At the PBEsol+D3 level, ZnSe (zinc selenide) (space group Cmc21) shows a conventional cell volume (Z = 4) of 173.6 Å³ and a volume per atom of 21.70 Å³.
At the r2SCAN+U+rVV10 level, KZnMnCl5 (space group C2/c) shows a conventional cell volume (Z = 4) of 811.2 Å³ and a volume per atom of 25.35 Å³.
At the SevenNet-0 (machine-learned potential) level, Ge3Si7 (space group Imm2) shows a cell volume of 425.6 Å³, a number of atoms in the cell of 20 and a volume per atom of 21.28 Å³.
According to optB88-vdW, MoSn2S3Se3 (space group Cm) has a cell volume (Z = 2) of 441.1 Å³ and a volume per atom of 24.51 Å³.
At the r²SCAN level, CsAlF4 (cesium aluminum fluoride) (space group P-62m) shows a unit cell volume of 288.5 Å³ and a number of formula units Z of 3.
According to SevenNet-l3i5 (machine-learned potential), Ni2Ag2In5Bi (space group P3m1) has a cell volume (10 atoms) of 216.6 Å³.
At the r²SCAN level, ZrFe2Co2Si2 (zirconium iron cobalt silicide) (space group Pnnm) shows a unit cell volume of 182.6 Å³ and a number of atoms in the cell of 14.
According to GGA-PBE, ScRuP (space group P-62m) has a unit cell volume of 135.4 Å³ and a number of formula units Z of 3.